Simulation summary

SrCu2Ge2 (space group I4/mmm, no. 139), (103) slab, slab: large by the study of adsorption in BEEF-vdW (on RPBE's structures) -> spread of the adsorption energy of H2O over BEEF-vdW's ensemble 0.17 eV, spread of the adsorption energy of NH3 over BEEF-vdW's ensemble 0.17 eV, spread of the adsorption energy of H2O less that of NH3 over BEEF-vdW's ensemble 0.01 eV